Calculated properties

Ce3S4 in No. 220 | HSE06 | calculated energy band gap: 0.00 eV
Sr2AgCuS2F2 in P-4m2 | HSE06 | calculated energy band gap: 2.48 eV